Compound	Symmetry	System	Functional	Remark	Result
amorphous N43Si31H26 at 2.112 g/cm³	-	-	r2SCAN+rVV10	a learned potential made the glass; this method failed its lab check; its conductivities tend to be low	Allen-Feldman thermal conductivity (100 K) 0.328 W/(m K); Allen-Feldman thermal conductivity (150 K) 0.498 W/(m K); Allen-Feldman thermal conductivity (200 K) 0.628 W/(m K); Allen-Feldman thermal conductivity (250 K) 0.726 W/(m K); Allen-Feldman thermal conductivity (400 K) 0.903 W/(m K); Allen-Feldman thermal conductivity (500 K) 0.966 W/(m K)
TaZnAl	Imma	-	r2SCAN	metallic, and in good metals electrons carry most of the heat	bulk over shear modulus 1.32; longitudinal sound speed 5.78 km/s; transverse sound speed 3.55 km/s; mean sound speed 3.92 km/s; Debye temperature 474 K; minimum lattice thermal conductivity 1.2 W/(m K)
rhombohedral PbCd2UO6	R-3	-	r2SCAN shifted to the HSE06 gap	-	refractive index at long wavelengths 2.19; electronic permittivity 4.79; refractive index at 589 nm 2.27; birefringence at long wavelengths 0.007; birefringence at 589 nm 0.013; Abbe number 18
CdSnTeO6	P321	-	r2SCAN	-	calculated least direct gap with spin-orbit coupling 1.94 eV
TlLuBeF6	P21/m	-	r2SCAN shifted to the HSE06 gap + SOC	-	refractive index at 589 nm (at 38° from a) 1.67; refractive index at 589 nm (at 13° from c) 1.67; refractive index at 589 nm (along b) 1.68
tetragonal LaIr2GaP	P4/nmm	-	r2SCAN	-	formation energy -0.98 eV/atom
amorphous silicon calcium boron oxide (Si0.63Ca0.25B0.12O1.69)	-	-	r2SCAN with HSE06's shift	a learned potential made the glass	calculated Tauc gap 6.744 eV; refractive index at 633 nm 1.546
trigonal Sr2Ni2Cu2SiGe	P3m1	1 + 1 superlattice	r2SCAN	-	calculated band gap 0.00 eV